[LDA (VWN)] PbPd2La (#123) (remark: doubtful: it includes the strain energy of another functional's geometry): enthalpy of mixing ΔH_mix from the Pm-3m end members LaPb3 and LaPd3 = 156.2 meV/atom